DFT results

LuInI6 (C2), sheet, 2 layers by PET-MAD-S 1.6+D3(BJ) (machine-learned potential) → energy of cleavage 0.2 J m-2
sodium thallium niobium oxide (Na2TlNbO4) (I-42m) by GGA-PBEsol → formation energy from the elements -2.0 eV per atom
rubidium holmium tin iodide (RbHoSnI6) (P312) by r²SCAN+rVV10 → me* 2.60 m_e
strontium gold scandium telluride (SrAuScTe3) (P21/m) by HSE06 + spin-orbit coupling → 300 K intrinsic carrier concentration 1.1e+14 cm^-3, 600 K intrinsic carrier concentration 8.8e+16 cm^-3, 900 K intrinsic carrier concentration 1.2e+18 cm^-3
ZrP2Se6 (P42/m) by HSE → theoretical lowest direct bandgap 1.91 eV, theoretical electronic band gap Eg with SOC included 1.71 eV
strontium orthotellurate (R-3) by r²SCAN → C15 -7.8 GPa
ordered Ge4RuAs0.5P3.5 (P1), far configuration by HSE → theoretical max. energy gap near EF 1.891 eV, theoretical energy of the lowest unoccupied state relative to the highest occupied state 1.891 eV
trivanadium tetrasulfide (C2/m), neutral vanadium vacancy (Vac(V)), Wyckoff position 2a at (0, 0, 0), V-rich limit by r²SCAN → ΔEf 2.9 eV
CaNiIn4 (Cmcm), (100) surface, ending in CaNiIn4 over CaNiIn4 by r²SCAN → azimuthally averaged tensile surface stress 1.3 N/m
strontium calcium aluminum arsenide (Sr2CaAl2As4) (C2/m) by r²SCAN+rVV10 → magnitude of the Ca quadrupole coupling constant 3.57 MHz, highest zero-field quadrupole resonance frequency of the Ca nuclei 0.764 MHz, main component Vzz of the EFG tensor at Al -1.82 ×10²¹ V/m², electric field gradient asymmetry η at the aluminum nucleus 0.27, magnitude of the Al quadrupole coupling constant 6.44 MHz, highest zero-field quadrupole resonance frequency of the Al nuclei 1.91 MHz
Gd2BiO2 (I4/mmm) by r²SCAN → size of the spin moment per gadolinium atom with spin-orbit interaction included 6.82 μB
CuAu-I ordered InGaAs2 (P-4m2) by r²SCAN + spin-orbit coupling (remark: The undoped crystal's own electrons and holes change the coefficient by 10 μV/K or more up to 10¹⁸ per cm³ at 600 K and up to 10¹⁹ at 900 K, and the second set's often at heavier doping and lower temperature too. Those values, of which some even have their sign reversed, hang on the gap, and on giving electrons and holes the same relaxation time. r2SCAN usually makes a gap too narrow. HSE06 gives these bands a gap of 0.59 eV) → σ/τ (undoped, 300 K) 0.0035 ×10¹⁸ per Ω m s, σ/τ (undoped, 600 K) 0.15 ×10¹⁸ per Ω m s, σ/τ (undoped, 900 K) 0.62 ×10¹⁸ per Ω m s
intermetallic NiPd5 (C2/m) by MACE-MPA-0 (machine-learned potential) (remark: without LO-TO splitting) → highest phonon wavenumber at q = 0 (without LO–TO splitting) 219 1/cm
AlCuTeSe (Cc) by an optimally tuned hybrid (PBE-based) → SR exact-exchange weight from optimal tuning 26.5 %, mean-square spread of the Wannier orbital chosen for optimal tuning 5.03 Å²
InGaAs (In content 56.25%)/In0.75Al0.25As0.4375P0.5625 heterojunction, strained to InP (110) by HSE06 + spin-orbit coupling → conduction band offset ΔEc (positive if lower in In0.5625Ga0.4375As) 0.426 eV, valence band offset ΔEv (positive if lower in In0.75Al0.25As0.4375P0.5625) 0.369 eV, theoretical band gap Eg of In0.5625Ga0.4375As 0.608 eV, theoretical band gap Eg of In0.75Al0.25As0.4375P0.5625 1.404 eV
sodium antimonide (NaSb) (Pnma) by r²SCAN → shear modulus μ 9 GPa, Young's modulus of elasticity 22 GPa
La2BiN (P4/nmm), (101) surface, ending in La over N by r²SCAN+rVV10 → azimuthally averaged tensile surface stress 0.5 N/m
NiPtAl2 (P4/mmm), +1.6% uniaxial strain along [001] by SevenNet-l3i5 (machine-learned potential) (remark: doubtful: it relaxed to a cell whose proportions differ from the given one's by over 8%) → atomic volume 14 Å³ per atom
K3TcO2C4N4 (P-1) by r²SCAN → shear modulus μ 8.1 GPa, Young's modulus of elasticity 21.4 GPa, Poisson's ratio (μ) 0.33, density 2.18 g/cm3, bulk modulus (K) 19.3 GPa, universal anisotropy factor AU 0.81
rubidium yttrium plutonium chloride (RbYPuCl6) (P-31c) by r²SCAN+U → μ0M 0.22 T
cesium indium antimonide (Cs2InSb) (P21/m), uniaxial strain ∥ [010]: +1%, transverse dimensions constant by revTPSS → theoretical electronic band gap 0.4 eV
Cs2AgGdCl6 (Fm-3m) by r²SCAN+rVV10 → main component Vzz of the EFG tensor at Cs 0.00 ×10²¹ V/m², main component Vzz of the EFG tensor at Ag 0.00 ×10²¹ V/m², main component Vzz of the EFG tensor at Gd 0.00 ×10²¹ V/m², main component Vzz of the EFG tensor at Cl 5.15 ×10²¹ V/m², electric field gradient asymmetry η at the chlorine nucleus 0.00, magnitude of the Cl quadrupole coupling constant 10.2 MHz
calcium gallium oxide (Ca3GaO) (Pm-3m), (210) surface by r²SCAN → specific surface energy 0.9 J m-2
intermetallic Sc3IrIn2Al3 (P-62m) by r²SCAN → 5p-projected electron count per In site in the occupied bands 2.6, EF-referenced center of mass of the occupied In 5p partial DOS -2.32 eV, 3p-projected electron count per Al site in the occupied bands 2.3, EF-referenced center of mass of the occupied Al 3p partial DOS -3.26 eV
rubidium gadolinium silver sulfide (RbGd2AgS4) (Cmcm) by r²SCAN+rVV10 shifted to the HSE06 gap → theoretical absorption onset energy minus bandgap 0.33 eV, photon energy hν at the 10 per micron onset of direct absorption 3.43 eV, direct contribution to the absorption coefficient at 589 nm 0.00 per μm, ideal solar cell efficiency for a 0.5 μm thick absorber with direct absorption only 8.5 %
Ba3OTe2 (P4/nmm), wavelength: 248, thickness: 2000, diameter: 80, bias: 5, gap: HSE06, bands: semilocal by AMSET (on r²SCAN's bands) → electron mobility in the photodiode 21.1 cm²/Vs, photodiode hole mobility μh 9.9 cm²/Vs
Fr5CuO2Se (P4/mmm) by r²SCAN+rVV10 → 3d-projected electron count per Cu site in the occupied bands 9.5, DOS-weighted average of E − E_VBM over occupied Cu 3d states -1.99 eV, 2p-projected electron count per O site in the occupied bands 5.3, DOS-weighted average of E − E_VBM over occupied O 2p states -2.27 eV, 4p-projected electron count per Se site in the occupied bands 5.3, DOS-weighted average of E − E_VBM over occupied Se 4p states -1.56 eV
hexagonal lanthanum oxide, aluminum-strontium pair (Al(La)–Sr(La)) by HSE → magnetic moment (q = 0) 1 μB, magnetic moment (q = -1) 0 μB
calcium iron tin oxide (Ca3Fe6Sn2O16) (Pm) by r²SCAN+U → distance to the convex hull 68 meV atom⁻¹, density 5.10 g/cm3, ΔHf (incl. SOC) -2.088 eV per atom
calcium scandium indium sulfide (Ca3Sc8In3S16) (C2/m) by r²SCAN+rVV10 → bulk modulus B0 60 GPa
Ta3W (P4/nmm), (103) surface by r²SCAN → work function Φ 4.5 eV
barium europium nickel oxide (BaEu2NiO5) (Immm) by r²SCAN+U → ratio of bulk modulus to shear modulus 2.03, speed of sound (longitudinal) 5.41 km/s, transverse acoustic velocity 2.95 km/s, Debye-averaged speed of sound 3.29 km/s, Debye temperature TD 404 K, minimum lattice thermal conductivity 1.1 W/(m·K)